Simulation summary

## cubic ReO₃ in Pm3̄m
r2SCAN results
unit cell volume (Z = 2): 105.2 Å³
volume per atom: 13.15 Å³

## monoclinic MgZnBe₂Te₄ in Pc
r2SCAN results
unit cell volume: 426.1 Å³
number of atoms in the cell: 16

## Tl2In2Se3 in P-62m
HSE06+D3 results
unit cell volume (14 atoms): 413.4 Å³
volume per atom: 29.53 Å³

## trigonal NaCaCu₂Ge₂ in P3̄m1
r2SCAN results
unit cell volume: 110.0 Å³
number of formula units Z: 1

## monoclinic Mg₆S₅ in C2/m
N12 results
unit cell volume (Z = 2): 390.5 Å³

## hexagonal AlBNSb in P6̄m2
PET-OMAD-S+D3(BJ) (machine-learned potential) results
remark: doubtful: it relaxed to a cell whose proportions differ from the given one's by over 8%
unit cell volume (4 atoms): 72.02 Å³

## monoclinic HfGeSi₂O₈ in Pm
PET-OMAD-S (machine-learned potential) results
unit cell volume (Z = 1): 112.0 Å³

## trigonal CaPb₂P₂ in P3̄m1
r2SCAN results
unit cell volume (Z = 1): 140.2 Å³

## hexagonal ScAuGe in P6̄m2
r2SCAN results
unit cell volume: 111.6 Å³
number of formula units Z: 2

## monoclinic Fe₄Co₄Si₃Ge in Pm
PET-OMat-S (machine-learned potential) results
unit cell volume (12 atoms): 133.8 Å³

## cubic LiTe₂O₆ in Fd3̄m
PBEsol results
unit cell volume: 1100 Å³
number of formula units Z: 8

## RuNi3Si8 in Cmmm
MACE-MPA-0 (machine-learned potential) results
unit cell volume (24 atoms): 333.5 Å³

## trigonal IrRhPd in P3̄m1
PET-OMAD-S (machine-learned potential) results
unit cell volume: 84.09 Å³
number of formula units Z: 2

## rhombohedral AsIn₂AlO₆ in R3
CHGNet 0.3.0 (machine-learned potential) results
unit cell volume (hexagonal axes, Z = 3): 382.9 Å³

## Cu3Au-type TiPt₃
EAM (force field) results
unit cell volume (Z = 1): 61.96 Å³

## orthorhombic Pb₄BiSbBr₂ in Cmmm
SevenNet-l3i5 (machine-learned potential) results
unit cell volume: 547.7 Å³
number of atoms in the cell: 16
volume per atom: 34.23 Å³

## monoclinic Zr₄Pt₂NiPd in Pm
N12 results
unit cell volume: 145.1 Å³
number of formula units Z: 1

## monoclinic TlGaBr₄ in P2₁/c
r2SCAN+rVV10 results
unit cell volume: 1565 Å³
number of formula units Z: 8

## tetragonal ZrTa₂Al₄ in I4/mmm
r2SCAN results
unit cell volume (14 atoms): 243.8 Å³

## Cu4SiGeTe6 in Cm
PBEsol results
unit cell volume: 619.0 Å³
number of atoms in the cell: 24

## rhombohedral CsBr₃ in R3̄m
HSE06 results
unit cell volume (hexagonal axes): 719.9 Å³
number of atoms in the cell: 12
volume per atom: 59.99 Å³

## orthorhombic WTiSe₄ in Cmmm
LDA results
unit cell volume (Z = 2): 257.2 Å³
volume per atom: 21.44 Å³

## monoclinic Cu₂CoScO₅ in C2/m
r2SCAN+U results
unit cell volume: 396.4 Å³
number of atoms in the cell: 36
volume per atom: 11.01 Å³

## monoclinic PaI₃Cl in C2/m
r2SCAN+rVV10 results
unit cell volume (Z = 4): 850.0 Å³
volume per atom: 42.50 Å³